Computed values

Mn2SSe in P4mm / PBE+D3(BJ) / unit cell volume (4 atoms) 68.15 Å³
Ti2Cd in Fmmm / optPBE-vdW / unit cell volume 222.7 Å³ / number of formula units Z 4
anticotunnite Li2O / SevenNet-l3i5+D3(BJ) (machine-learned potential) / unit cell volume (12 atoms) 86.57 Å³
ilmenite AgSbO3 in R-3 / optB86b-vdW / unit cell volume (hexagonal axes, 30 atoms) 418.8 Å³
MnFeIn2O6 in P21/c / r2SCAN meta-GGA / unit cell volume 215.6 Å³ / number of formula units Z 2
GaB5N6 in P-62m / SevenNet-0+D3(BJ) (machine-learned potential) (remark: doubtful: it relaxed to a cell whose proportions differ from the given one's by over 8%) / unit cell volume 123.6 Å³ / number of formula units Z 1
c-BAs / r2SCAN+D4 / unit cell volume 108.3 Å³ / number of formula units Z 4
MnCo3 in Pm-3m / PET-OMat-S (machine-learned potential) / unit cell volume 41.35 Å³ / number of formula units Z 1 / volume per atom 10.34 Å³
ScC3Bi4 in P3m1 / r2SCAN+rVV10 / unit cell volume (Z = 2) 386.9 Å³ / volume per atom 24.18 Å³
Tl2NiBr4 in P4/mmm / HSE06 hybrid DFT / unit cell volume (7 atoms) 249.3 Å³
Gd3CuAl3Ge2 in P-62m / r2SCAN meta-GGA / unit cell volume 180.4 Å³ / number of formula units Z 1
InGa2As2Sb in P3m1 / DFT (PBEsol) / unit cell volume (Z = 1) 159.4 Å³